DFT results

When electrons in BaSb2Xe5F22 in Fmmm is calculated with r2SCAN with spin–orbit coupling, the Seebeck coefficient at 900 K and a carrier concentration of 1e+18 cm⁻³ is -671 μV/K, the Seebeck coefficient at 900 K and a carrier concentration of 1e+19 cm⁻³ is -473 μV/K, the Seebeck coefficient at 900 K and a carrier concentration of 1e+20 cm⁻³ is -276 μV/K and the Seebeck coefficient at 900 K and a carrier concentration of 1e+21 cm⁻³ is -85 μV/K.